Simulation summary

Formula	Space group	Functional	Remark	Result
Y3MgZnGa	Cm, #8	r²SCAN+SOC	-	unit cell volume (Z = 2) 287.2 Å³; volume per atom 23.93 Å³
TiMo2AlC2	P63/mmc	vdW-DF3-opt1	-	volume of the unit cell (Z = 2) 144.3 Å³
Y2PtGe	Amm2, #38	r2SCAN meta-GGA	-	unit cell volume (Z = 2) 181.3 Å³
CdIn2SnAs2P2	Fmm2, #42	PBEsol+D3(BJ)	-	unit-cell volume (Z = 4) 823.6 Å³
CdHfO3 (cadmium hafnate)	I4/mcm, #140	DFT (PBEsol)	-	volume of the unit cell (Z = 4) 251.7 Å³
TaNbTe8	P422	MACE-MPA-0 (machine-learned potential)	-	cell volume V 296.7 Å³; number of formula units Z 1
FrPb2F5	I4/mmm	r²SCAN+rVV10	-	volume of the conventional unit cell (Z = 2) 305.1 Å³; volume per atom 19.07 Å³
Co2GaAl	P4/mmm, #123	AM05	-	unit cell volume 45.65 Å³; number of formula units Z 1
Ti2TaNbRu2Al10	I4/mmm, #139	PBEsol+SOC	-	unit cell volume 484.8 Å³; number of atoms in the cell 32; volume per atom 15.15 Å³
IrCoSi4	P4/mmm, #123	DFT (PBE)	-	unit cell volume 84.93 Å³; number of atoms in the cell 6
In3GaO6	R3	r2SCAN meta-GGA	-	volume of the conventional unit cell (hexagonal axes, 30 atoms) 356.7 Å³
Cs2HI	P4/mbm, #127	MS2	-	cell volume V (Z = 2) 345.2 Å³
NaTl3Be2Cl8	P-3m1, #164	r²SCAN+rVV10	-	unit cell volume (Z = 1) 348.6 Å³
PdCd	Pnma, #62	DFT (PBEsol)	-	unit-cell volume 132.5 Å³; number of atoms in the cell 8
MgHgS2	R3m	SevenNet-l3i5 (machine-learned potential)	-	cell volume (hexagonal axes) 300.9 Å³; number of formula units Z 3
La2Pd4As3Sb	P-4m2, #115	PET-OMat-S (machine-learned potential)	-	cell volume 207.8 Å³; number of atoms in the cell 10
B2 LaMg	Pm-3m, #221	DFT (PBE)	-	unit cell volume 62.53 Å³; number of formula units Z 1
CaCuNiGa2	I-4m2, #119	SevenNet-l3i5 (machine-learned potential)	-	unit cell volume 176.7 Å³; number of formula units Z 2
CuSc2InN	P4/mmm	rev-vdW-DF2	-	volume of the conventional unit cell (Z = 1) 80.04 Å³; volume per atom 16.01 Å³
LiHfIrSi	F-43m	DFT-LDA	-	unit cell volume 225.2 Å³; number of formula units Z 4
GaBr3 (gallium tribromide)	I222, #23	r²SCAN+D4	-	conventional cell volume 1049 Å³; number of atoms in the cell 32
delafossite AgAlO2	R-3m	SevenNet-0 (machine-learned potential)	-	conventional cell volume (hexagonal axes) 137.0 Å³; number of atoms in the cell 12
Co3RhSi2	P21/m	r2SCAN meta-GGA	-	cell volume V (12 atoms) 138.1 Å³
MgNbFeAl	F-43m, #216	HSE06 hybrid DFT	-	unit-cell volume (Z = 4) 226.4 Å³
KNa2SbCl6	P4/m	PET-MAD-S 1.6 (machine-learned potential)	-	cell volume 307.5 Å³; number of formula units Z 1
Cs2KCo3Se6	C2/m, #12	DFT (PBEsol)	-	unit cell volume (24 atoms) 529.5 Å³; volume per atom 22.06 Å³
Pb8Cd2SeS5Te4	Cm, #8	HSE06 hybrid DFT	-	volume of the unit cell 1154 Å³; number of atoms in the cell 40
Ta5HfC6	P-3m1, #164	PET-MAD-S 1.6 (machine-learned potential)	-	volume of the conventional unit cell 135.6 Å³; number of atoms in the cell 12
Sr2CaTeO6	P2_1/c, #14	r2SCAN meta-GGA	-	volume of the conventional unit cell 279.0 Å³; number of formula units Z 2; volume per atom 13.95 Å³
TiTaSi4	Amm2, #38	DFT (PBEsol)	-	volume of the unit cell (12 atoms) 171.1 Å³
Ba4PtP2	I-42d, #122	r²SCAN+rVV10	-	unit cell volume (Z = 4) 902.2 Å³
Mn3Co4Ge	I4/mmm, #139	HISS	doubtful	unit-cell volume 231.6 Å³; number of atoms in the cell 16